Calculations on K2TcOCl4 (P4/mmm) with r2SCAN+rVV10 yield a unit cell volume of 192.0 Å³ and a number of formula units Z of 1.

Calculations on NaLiZnTe2 (I-4m2) with r2SCAN+rVV10 yield a unit cell volume (10 atoms) of 261.4 Å³.

Calculations on YFeGa (P4/nmm) with PET-OMAD-S (machine-learned potential) yield a unit cell volume (6 atoms) of 109.9 Å³ and a volume per atom of 18.32 Å³.

With DFT (LDA), we obtain for CdGeN2 (R-3m) a unit cell volume (hexagonal axes, Z = 3) of 128.5 Å³ and a volume per atom of 10.71 Å³.

With r2SCAN+D3(BJ), we obtain for WReS2Se2 (P-6m2) a unit cell volume of 113.0 Å³ and a number of atoms in the cell of 6.

Calculations on ordered Cd$_{0.5}$Mg$_{0.5}$F$_2$ (Cmmm) with PET-MAD-S 1.6 (machine-learned potential) yield a unit cell volume (12 atoms) of 156.4 Å³.

Calculations on Lu$_6$PdIn$_2$ (P$\bar{6}$2m) with PET-OMat-S (machine-learned potential) yield a unit cell volume of 235.4 Å³, a number of atoms in the cell of 9 and a volume per atom of 26.16 Å³.

With PET-OMat-S (machine-learned potential), we obtain for yellow-phase CsPbI$_3$ a unit cell volume of 970.0 Å³ and a number of formula units Z of 4.

Calculations on W2C (Pbcn) with DFT-PBEsol yield a unit cell volume of 147.6 Å³ and a number of formula units Z of 4.

With DFT (LDA), we obtain for Zn$_2$Ge (Fm$\bar{3}$m) a unit cell volume (12 atoms) of 201.3 Å³.

With PET-MAD-S 1.6 (machine-learned potential), we obtain for cubic NaTaO$_3$ a unit cell volume of 61.45 Å³, a number of atoms in the cell of 5 and a volume per atom of 12.29 Å³.

With DFT-PBEsol, we obtain for CsPbBr3 (Amm2) a unit cell volume of 784.4 Å³ and a number of formula units Z of 4.

With PBE+D3, we obtain for ZnO a unit cell volume (Z = 2) of 48.27 Å³.

With SevenNet-0 (machine-learned potential), we obtain for CaZn3O4 (Amm2) a unit cell volume (16 atoms) of 227.9 Å³ and a volume per atom of 14.25 Å³.

With DFT-r2SCAN, we obtain for Cs$_4$Mg$_2$Cd$_2$As$_3$P (Fmm2) a unit cell volume (48 atoms) of 1489 Å³.

With DFT-r2SCAN, we obtain for PbZn$_{16}$Si$_7$O$_{40}$ (Cm) a unit cell volume of 1775 Å³, a number of atoms in the cell of 128 and a volume per atom of 13.87 Å³.